the MgPdF6(0001) surface [R-3, #148] was studied in r2SCAN+rVV10, where its specific surface energy equals 0.84 J/m^2.
Within r2SCAN, Sr2Ir2Ga2B [C2/m, #12] is found to have an interband ε2 at 3 eV of 9.8 and an interband ε2 at 5 eV of 5.9.
Within r2SCAN, Tm(HCO2)3 [R3m, #160] is found to have a low-frequency dielectric constant of 7.5.
Within r2SCAN, the (130) surface of Fe5Co [Cmmm] (ending in half a plane of Fe2Co over 3 Fe) is found to have a local magnetic moment of the topmost Fe atoms of 3.08 Bohr magnetons and a local magnetic moment of the topmost Co atoms of 2.03 Bohr magnetons.
N vacancy in MgB9N [R-3m] (in the growth that favours it most) was studied in r2SCAN with HSE06 band edges (remark: further charges may be stable), where its energy of formation for net charge +1 with the electron chemical potential at the VBM equals 0.53 eV and its energy of formation for net charge -1 with the electron chemical potential at the VBM equals 5.38 eV.
Tl2TbDyS4 [P2/m, #10] was studied in r2SCAN+rVV10 shifted to the HSE06 gap, where its refractive index for 589 nm light polarised parallel to the b-axis equals 2.73, its real part of the refractive index for E ∥ a at 589 nm equals 2.73 and its index of refraction at 589 nm for light polarized perpendicular to the ab-plane equals 2.82.
Within r2SCAN, Sc4AgP [F-43m] is found to have a μ0M of 0.11 T and a P(EF) of 11 %.
Within r2SCAN, Ba2NdNbO6 [C2/m, #12] is found to have a high-frequency dielectric constant of 4.50, an ionic part of the relative permittivity of 42.1, a n of 2.12, a birefringence Δn of 0.019, a reflectance R (hν < Eg) of 0.129 and an electronic polarisability of 20.4 Å³ per formula unit.
CaIr2Zn2B [P4/mmm, #123] was studied in r2SCAN, where its interband ε2 at 0.5 eV equals 12, its interband ε2 at 0.75 eV equals 12, its interband ε2 at 1 eV equals 12, its interband ε2 at 1.25 eV equals 15, its interband ε2 at 1.5 eV equals 17 and its interband ε2 at 2 eV equals 10.
Within r2SCAN, C-type Ho2O3 is found to have a specific heat at constant volume at 298 K of 0.268 J/g·K.
TaMo4 [I4/mmm, #139] was studied in PBEsol, where its V/N equals 15.7 Å3/atom.
NbVGaC [P63mc] was studied in r2SCAN, where its reflectance trough wavelength equals 690 nm and its reflectance at the dip minimum equals 46 %.
Within PBE, Na3Sn2ClF6 [R-3c, #167] is found to have a V/N of 18.5 Å3/atom.
Ba8Au2Ga [Cm, #8] was studied in r2SCAN, where its D(EF) equals 0.90 per eV per atom.
Within HSE06, CuMgP2O7 [P2_1/c, #14] is found to have a computed minimum direct energy gap of 4.32 eV.
the NaBa3O(21-30) surface [P6_3/mmc, #194] was studied in r2SCAN, where its electron work function equals 2.39 eV.
Within r2SCAN+SOC, conduction electrons in BaAgInF6 [P312, #149] is found to have a maximum PF/τ at 300 K of 3.2 ×10¹⁰ W/(m K² s), a maximum PF/τ at 600 K of 8.9 ×10¹⁰ W/(m K² s) and a maximum PF/τ at 900 K of 16 ×10¹⁰ W/(m K² s).
Within r2SCAN, La3AuO6 [P2/m, #10] is found to have a high-frequency dielectric constant of 4.82, an ionic part of the relative permittivity of 13.5, a n of 2.20, a birefringence Δn of 0.263, a reflectance R (hν < Eg) of 0.140 and an electronic polarisability of 20.8 Å³ per formula unit.
LaZnGa [Ima2, #46] was studied in PET-OMat-S (machine-learned potential) (remark: without LO-TO splitting), where its highest-frequency Γ mode without LO–TO splitting equals 183 cm-1.
Within r2SCAN+rVV10 with HSE06 band edges, monolayer PdSe2 on Ru(10-10) (remark: the sheet didn't stay whole; this method failed a lab check: a barrier's change between two contacts, against spectra) is found to have an n-type Schottky barrier of 1.223 eV and a p-type Schottky barrier of 1.022 eV.
Nb3CP [Cmcm, #63] was studied in r2SCAN, where its ΔEf equals -0.83 eV/atom.
Conduction electrons in HfZnPN [R-3m, #166] was studied in HSE06+SOC, where its S (300 K, doping 1e+18 cm⁻³) equals -570 μV K⁻¹, its S (300 K, doping 1e+19 cm⁻³) equals -373 μV K⁻¹, its S (300 K, doping 1e+20 cm⁻³) equals -182 μV K⁻¹ and its S (300 K, doping 1e+21 cm⁻³) equals -38 μV K⁻¹.
LiC2HO4·H2O [P1, #1] was studied in r2SCAN+rVV10, where its V/N equals 8.8 Å3/atom.
SrSbNO2 [Ima2] was studied in PET-OMAD-S (machine-learned potential), where its lowest Γ-point phonon frequency excluding acoustic modes (imaginary reported as negative) equals -75.38 cm-1.
Within HSE06+SOC, hole carriers in Mg2HgS3 [Fdd2, #43] is found to have a S (600 K, doping 1e+18 cm⁻³) of 706 μV K⁻¹, a S (600 K, doping 1e+19 cm⁻³) of 508 μV K⁻¹, a S (600 K, doping 1e+20 cm⁻³) of 312 μV K⁻¹ and a S (600 K, doping 1e+21 cm⁻³) of 134 μV K⁻¹.
Bi12GeO20 [I23] was studied in optB88-vdW, where its bulk elastic modulus equals 60 GPa. When it is measured, the bulk modulus is 63.3 GPa.
The Zn vacancy (VZn) in ordered Mg0.5Zn0.5Se [Pmn2_1, #31] was studied in r2SCAN+rVV10 with HSE06 band edges, where its PL band width W(300 K) for electron capture by the -1 state equals 0.39 eV.
Cs2Sm2ZrS6 [C2/m] was studied in HSE06 (remark: 4f levels left out), where its computed band gap equals 2.81 eV.
Rb4Ge(P2S6)2 [C2/c, #15] was studied in r2SCAN+rVV10, where its ∂Eg/∂p equals -102 meV/GPa, its computed volumetric deformation potential of the energy gap equals 1.44 eV, its computed derivative of the smallest direct gap with respect to ln V equals 1.59 eV and its inverse volume compressibility equals 14.2 GPa.
Within r2SCAN with HSE06 band edges, Ba-site K (KBa) in ordered Ba0.5Sr0.5ZnOSe [P3m1, #156] (remark: further charges may be stable) is found to have a zero-phonon line (ZPL) for electron capture at q = 0 of 2.68 eV, a dFC (electron capture, initial charge state 0) of 0.64 eV, a ⟨ħω⟩ (e⁻ capture, initial q = 0) of 31 meV, a Huang–Rhys factor (lower bound) for electron capture in the 0 charge state of 20.7, a classical barrier for nonradiative electron capture in the 0 charge state of 1.60 eV and a luminescence band maximum for radiative capture of an electron by the defect with charge 0 of 2.03 eV.
Hole carriers in double perovskite Ba2SmSbO6 was studied in r2SCAN+SOC, where its S (600 K, doping 1e+18 cm⁻³) equals 826 μV K⁻¹, its S (600 K, doping 1e+19 cm⁻³) equals 628 μV K⁻¹, its S (600 K, doping 1e+20 cm⁻³) equals 429 μV K⁻¹ and its S (600 K, doping 1e+21 cm⁻³) equals 232 μV K⁻¹.
Within LDA, TaRuCo [P6_3/mmc, #194] (under uniaxial strain of +3% in the [0001] direction) is found to have a V/N of 13.4 Å3/atom.